Ag2HgSnTe2Se2 (space group Fmm2) | r²SCAN+SOC (remark: The undoped crystal's own electrons and holes change the coefficient by 10 μV/K or more up to 10¹⁹ per cm³ at 300 K, up to 10²⁰ at 600 K and up to 10²⁰ at 900 K, and the second set's often at heavier doping and lower temperature too. Those values, of which some even have their sign reversed, hang on the overlap, and on giving electrons and holes the same relaxation time. r2SCAN can close a real gap. HSE06 gives these bands a gap of 0.12 eV) | intrinsic carrier concentration at room temperature 4.6e+18 cm^-3 | intrinsic carrier concentration at 600 K 1.7e+19 cm^-3 | intrinsic carrier concentration at 900 K 4.1e+19 cm^-3
Zr<sub>6</sub>SiP<sub>2</sub> (space group P-62m) | PET-OMAD-S (machine-learned potential) (remark: without LO-TO splitting) | highest phonon wavenumber at q = 0 (without LO–TO splitting) 435 cm-1
Ba<sub>2</sub>MgIn<sub>4</sub>Sn<sub>3</sub> (space group P-4m2), Mössbauer hyperfine parameters of 119Sn | r²SCAN | average isomer shift relative to CaSnO<sub>3</sub> or SnO<sub>2</sub> 2.14 mm/s
Fm-3m TaC(100) on F-43m CdSe(100) | r²SCAN+rVV10 | d<sub>min</sub> (film–substrate) 2.39 Å | interface dipole potential -0.48 eV
MgZrGa2 (space group P4/mmm) | r²SCAN | C13 59.18 GPa | C33 187.0 GPa | C44 65.35 GPa | Poisson's ratio from the Hill-averaged bulk and shear moduli 0.218 | longitudinal sound speed in the polycrystalline material 5.498 km s⁻¹ | polycrystalline shear wave velocity 3.301 km s⁻¹
Sr<sub>6</sub>Ag<sub>3</sub>AlSn<sub>2</sub> (space group C2), +1% uniaxial strain along [001] | r²SCAN | lowest Γ-point phonon frequency excluding acoustic modes (imaginary reported as negative) 13.17 cm-1
Ca2Pd4BiSb3 (space group P-4m2) | r²SCAN | reflectance trough wavelength 480 nm | reflectance R(λ<sub>dip</sub>) 28 %
BaMnRuH<sub>6</sub> (space group Cc) | r²SCAN | cell volume per atom 11.4 Å^3/atom
Ti<sub>3</sub>TaRu<sub>2</sub> (space group P4/mmm), substitutional niobium impurity at the tantalum site (Nb<sub>Ta</sub>), 1 in 4 | GGA-PBEsol | near-Fermi-level density of states (DOS, window half-width ≈ 0.4 eV) 0.648 states/eV per atom
Cs<sub>2</sub>SI<sub>4</sub>Br<sub>2</sub> (space group I4/mmm) | GGA-PBEsol | C44 7.72 GPa | maximum zone-centre phonon frequency ω<sub>max</sub> of the modelled cell 274.4 cm-1 | Poisson's ratio from the Hill-averaged bulk and shear moduli 0.284 | longitudinal sound speed in the polycrystalline material 2.060 km s⁻¹ | polycrystalline shear wave velocity 1.131 km s⁻¹ | θ<sub>D</sub> from the mean sound velocity 112.3 K
Zr<sub>4</sub>NiN<sub>2</sub> (space group Cmcm) | r²SCAN | intraband plasma frequency 3.13 eV | RMS Fermi velocity 3.09 ×10⁵ m/s | product of resistivity and mean free path 16.2 ×10⁻¹⁶ Ω m² | lowest Drude plasma frequency 2.30 eV | maximum Drude plasma frequency 3.87 eV | product of bulk resistivity and mean free path (ρ<sub>0λ</sub>) along the optimal axis 11.0 ×10⁻¹⁶ Ω m²
BaAl<sub>2</sub>Sb<sub>2</sub>O<sub>7</sub> (space group R32), interstitial hydrogen atom (H<sub>i</sub>) | r²SCAN with HSE06 band edges (remark: further charges may be stable) | ZPL position for hole capture by a center of charge -1 3.05 eV | reorganisation energy λ for hole capture by a centre of charge -1 1.50 eV | photoluminescence peak energy for radiative recombination of a valence-band hole with the defect in charge state -1 1.55 eV | emission bandwidth at room temperature for hole capture by a center of charge -1 0.70 eV
FeS2O6 (space group P-1) | r²SCAN+U | Néel temperature 9.5 K | magnetic transition temperature (MFA) 16 K | θ<sub>CW</sub> -13 K | magnon band width 2.5 meV | maximum spin wave speed c<sub>max</sub> 1.3 km s⁻¹ | minimum magnon velocity v<sub>min</sub> 0.47 km s⁻¹
Sr<sub>2</sub>P<sub>2</sub>O<sub>7</sub> (space group C2/m) | r²SCAN | lowest Γ-point phonon frequency excluding acoustic modes (imaginary reported as negative) 51.61 cm-1 | average electronic part of the relative permittivity 2.567 | directionally averaged long-wavelength refractive index 1.602
Sc<sub>4</sub>C<sub>2</sub>SbTe (space group P-6m2) | r²SCAN | reflectance at 450 nm 37 % | reflectance at 550 nm 45 % | reflectance at 633 nm 41 % | reflectance at 650 nm 40 %
CsCdFe2Cl8 (space group P-1) | r²SCAN+U+rVV10 | cell volume per atom 26.8 Å^3/atom